DFT results

Ti2Co2Cu2GaAl (P-4m2)
functional: SevenNet-l3i5 (machine-learned potential)
remark: doubtful: it relaxed to a cell whose proportions differ from the given one's by over 8%
bulk modulus K: 148 GPa